First-principles data

Cu3PS4 (Pmn21), carriers: holes by HSE06 with spin-orbit coupling where it matters, averaged at 300 K, over all directions -> ⟨mh*⟩ (HSE06) 0.97 m_e